DFT results

GGA-PBEsol gives N8 Nb3 Ta3 V2 (space group P3m1) a unit cell volume of 162.2 Å³, a number of formula units Z of 1 and a volume per atom of 10.14 Å³. r²SCAN predicts that calcium tellurate (CaTeO₄) (space group Pbcn) has a cell volume V of 332.4 Å³ and a number of formula units Z of 4. GGA-PBEsol gives half-Heusler TiPtGe (space group F-43m) a conventional cell volume of 207.3 Å³, a number of atoms in the cell of 12 and a volume per atom of 17.28 Å³. SevenNet-0 (machine-learned potential) gives Ti2CO (space group P-3m1) a conventional cell volume of 122.7 Å³, a number of atoms in the cell of 12 and a volume per atom of 10.22 Å³.